DFT results

We ran r²SCAN+D3 on Ca5(BO3)3F in Cm and found that its energy of formation is -3.27 eV per atom. We ran r²SCAN on fransoletite (Ca₃Be₂(HPO₄)₂(PO₄)₂·4H₂O) and found that its energy of formation is -2.22 eV per atom. We ran r²SCAN on AgAsGe₂S₆ in C2/c and found that its energy of formation is -0.23 eV per atom. We ran r²SCAN on Ag₃As₂Sr in C2/m and found that its energy of formation is -0.45 eV per atom.